At the r²SCAN+U+rVV10 level, NbMoO2F6 (space group C2) shows a conventional cell volume of 252.6 Å³ and a number of formula units Z of 2.